Calculated properties

Compound  Symmetry  Case  Functional  Softest optical mode frequency at q = 0 (negative if unstable) [cm⁻¹]
MgZrIrRh  F-43m  on the lattice of MgTiIrRh  DFT-HSE06  202.8